SevenNet-0 (machine-learned potential) gives monoclinic Zn2TaN3 (C2/m, monoclinic) a unit cell volume of 251.6 Å³ and a number of formula units Z of 4.
r2SCAN meta-GGA predicts that orthorhombic Ta2ON2 (Pca2_1, orthorhombic) has a cell volume V (40 atoms) of 457.2 Å³.
r2SCAN meta-GGA gives Ba5Au6 (Cmmm) a unit cell volume (Z = 2) of 715.4 Å³.
DFT (PBE) gives γ-titanium aluminide a unit cell volume of 32.43 Å³ and a number of atoms in the cell of 2.
r2SCAN meta-GGA gives rhombohedral CdIn4P4Se (R3m, rhombohedral) a cell volume V (hexagonal axes) of 789.2 Å³ and a number of atoms in the cell of 30.
r2SCAN meta-GGA gives zinc-blende lutetium nitride a cell volume (8 atoms) of 132.9 Å³ and a volume per atom of 16.61 Å³.
DFT (PBEsol) gives tetragonal Au2BrCl (I4_1md, tetragonal) a unit cell volume of 419.1 Å³, a number of formula units Z of 4 and a volume per atom of 26.19 Å³.
r2SCAN meta-GGA predicts that monoclinic bismuth disulfide (C2/m, monoclinic) has a volume of the unit cell (Z = 8) of 599.4 Å³.
PET-OMat-S (machine-learned potential) gives rhombohedral La2IrTe (R-3m, rhombohedral) a volume of the conventional unit cell (hexagonal axes) of 366.2 Å³ and a number of atoms in the cell of 12.
r2SCAN meta-GGA gives trigonal thorium molybdate (P-3m1, trigonal) a conventional cell volume of 188.3 Å³ and a number of atoms in the cell of 11.
r2SCAN meta-GGA gives orthorhombic YCu2GaAl (Imm2, orthorhombic) a volume of the unit cell (Z = 2) of 170.0 Å³ and a volume per atom of 17.00 Å³.
r2SCAN+U predicts that tetragonal PbCu2O4 (P4/mnc, tetragonal) has a unit cell volume (14 atoms) of 198.0 Å³.